Calculated properties

LDA+U run on 2H-YCuO2 finished: unit cell volume = 117.9 Å³, number of formula units Z = 2
r2SCAN+rVV10 run on BaLa2ZnSe5 (space group #140) finished: cell volume V (Z = 4) = 971.3 Å³
optB88-vdW run on SrZn (space group #166) finished: volume of the unit cell (hexagonal axes) = 407.6 Å³, number of formula units Z = 6
r²SCAN run on Nb5V2Si (space group #140) finished: cell volume (Z = 4) = 526.1 Å³, volume per atom = 16.44 Å³
GGA-PBEsol run on NiCuAl (space group #156) finished: cell volume V = 36.19 Å³, number of formula units Z = 1, volume per atom = 12.06 Å³
r2SCAN+rVV10 run on monazite-type LaAsO4 (space group P21/c) finished: unit-cell volume = 329.3 Å³, number of formula units Z = 4
HSE run on Sr4Br7Cl (space group #6) finished: volume of the conventional unit cell = 423.6 Å³, number of atoms in the cell = 12
r2SCAN+rVV10 run on BaPdGe3 (space group #107) finished: cell volume = 214.8 Å³, number of atoms in the cell = 10
HSE run on K2AuBr4 (space group P4/mmm) finished: cell volume (Z = 1) = 248.7 Å³
DFT-LDA run on InGaNAs (space group #160) finished: cell volume V (hexagonal axes, 12 atoms) = 220.8 Å³
PET-MAD-S 1.6 (machine-learned potential) run on GaAl2As3 (space group Cmc21) finished: unit cell volume (Z = 4) = 549.9 Å³
r²SCAN run on HfCuAg2 (space group Pmmn) finished: volume of the unit cell (Z = 8) = 537.6 Å³